MoP(10-10) deposited on Pb2ZrTiO6(100) [perovskite (110)] by r²SCAN+rVV10 → minimum atom–atom distance between film and substrate 1.60 Å, potential step due to the interface dipole 1.67 eV
1L-MoS2/1L-MoSTe by HSE06 with r²SCAN's spin-orbit shift → calculated energy gap of MoSTe 1.49 eV, calculated energy gap of MoS2 2.07 eV
Sr3ZnSb2O9 in P-3m1 by r²SCAN with spin–orbit coupling → undoped Seebeck coefficient at 900 K -645 μV/K
CuInSiSe4 in I-4 by DD-r²SCANH → calculated minimum direct energy gap 2.273 eV
TiN(100)/RuSi(100) contact by r²SCAN+rVV10 with HSE06 band edges (remark: this method failed a lab check: a barrier's change between two metals on one substrate) → Ec − EF at the interface 0.428 eV, EF − Ev at the interface 0.268 eV
La7Ni2Te2 in Imm2 by r2SCAN → magnetic moment per atom 0.00 μB/atom
Pnma NiSi(001) on R-3c Al2O3(01-12) by r²SCAN+rVV10 → minimum atom–atom distance between film and substrate 1.71 Å, potential step due to the interface dipole 0.924 eV
lutetium nickelate in P21/c by r²SCAN+U → elastic stiffness C11 300 GPa, elastic stiffness C12 158 GPa, elastic stiffness C13 128 GPa, elastic stiffness C22 323 GPa, elastic stiffness C23 152 GPa, elastic stiffness C33 316 GPa
BaPbTiSe4 in P21/m by vdW-DF3-opt1 (remark: doubtful) → electron effective mass 0.64 m_e
C13H16O2 in P21 by r²SCAN+rVV10 shifted to the HSE06 gap → energy at which direct absorption first reaches 1 per micrometre 4.50 eV, calculated E_onset − Eg 0.14 eV, energy at which direct absorption first reaches 10 per micrometre 5.01 eV, direct-transition absorption coefficient α(589 nm) 0.00 per μm, limiting efficiency of a 0.5-micrometre-thick solar cell based on the direct absorption spectrum 0.0 %
MgAs2Te4 in R-3m by r²SCAN+rVV10 → number of 5p electrons per tellurium atom in filled states 4.4, centroid of the occupied Te 5p PDOS (E_VBM = 0) -2.52 eV
Mg2Pb3S3Se2 in R-3m, (11-20) surface, 6.0 Å film by AM05 → surface ionization potential (IP) 4.36 eV
TlAcSnCl6 in P42nm by r²SCAN+rVV10 → calculated VBM–CBM gap 3.78 eV
Ag3CrF7 in Cm by r2SCAN → calculated VBM–CBM gap 0.00 eV
(010)-oriented La2In3Pb5 surface in Cmmm by r2SCAN → surface energy 0.31 J/m2
La5YSe6 in C2/m by r²SCAN+rVV10 → average net Bader charge per La atom 1.51 e, average net Bader charge per Y atom 1.77 e, average net Bader charge per Se atom -1.56 e
CaRhAs2 in Cmcm by r2SCAN → ΔEf -0.85 eV per atom
amorphous germanium-tellurium-selenium (47 at.% Ge, 27 at.% Te and 26 at.% Se) by r²SCAN+rVV10 (remark: a learned potential made the glass) → harmonic phonon specific heat at 500 K 0.276 J/(g K), harmonic phonon specific heat at 600 K 0.277 J/(g K)
(210)-oriented TaNiSi surface in Pnma by RPBE → RPBE-calculated nitrogen adsorption energy ΔE_N* -1.18 eV
Y6AuBr10 in P-1 by r²SCAN+rVV10 → g(EF) 0.32 per eV per atom
LaPdCu2 in R3m by PBEsol → C13 60.18 GPa, C33 132.5 GPa, C44 22.39 GPa, isotropic Poisson ratio (VRH) 0.353, longitudinal acoustic velocity (polycrystalline average) 3.942 km/s, vt (polycrystal) 1.879 km/s
NbW2Se4S2 in R3m by r²SCAN+rVV10 → NN Nb–S separation 2.47 Å, NN W–Se separation 2.53 Å
Mg4Te5O3 in R3 by LDA → mean atomic volume 19.2 Å^3/atom
LaGa2(10-11) deposited on zinc-blende BN(110) by r²SCAN+rVV10 → minimum atom–atom distance between film and substrate 2.12 Å, potential step due to the interface dipole -0.77 eV
MgSc6S8 in Fm-3m by r2SCAN → plasma frequency ωp 4.54 eV, rms band velocity at the Fermi level 7.43 ×10⁵ m/s, ρ0λ product 18.0 ×10⁻¹⁶ Ω m²
vanadium dioxide in Imm2 by r²SCAN+U shifted to the HSE06 gap → calculated E_onset − Eg 0.05 eV, energy at which direct absorption first reaches 10 per micrometre 1.96 eV, limiting efficiency of a 0.5-micrometre-thick solar cell based on the direct absorption spectrum 27.5 %
PrTa3O9 in P21/m by r2SCAN → elastic stiffness C44 66.3 GPa, elastic stiffness C55 114 GPa, elastic stiffness C66 89.2 GPa, elastic stiffness C15 -0.6 GPa, elastic stiffness C25 13.1 GPa, elastic stiffness C35 0.0 GPa
Ba2ZnS3 in Pnma by r2SCAN → theoretical density 4.49 g cm⁻³, energy above the lowest-energy combination of other phases -16 meV per atom, crystal binding energy relative to isolated atoms 4.36 eV per atom [experiment: density = 4.52 g/cm³ (orthorhombic, calculated from lattice parameters)]
LiMgBrCl2 in P21/m by r²SCAN+rVV10 shifted to the HSE06 gap → zero-frequency electronic refractive index 1.75, optical permittivity ε_opt 3.05, index of refraction at 589 nm 1.77, Δn (long-wavelength limit) 0.025, birefringence at 589 nm 0.028, reciprocal dispersive power 45
AgCuAl2Se4 in I-42m by r2SCAN → mean atomic volume 23.0 Å^3/atom
magnesium germanium nitride in Cm, for T = 300 K by r2SCAN → 100 × F_cubic/F_harmonic at classical thermal displacements 14, four-phonon share of heat-carrying phonon scattering in per cent 2, tunnelling contribution as a percentage of thermal conductivity 0.00
zircon (ZrSiO4) by r2SCAN → electron self-trapping energy 0.57 eV, E_CBM − E_level for an electron self-trapped on zirconium 1.35 eV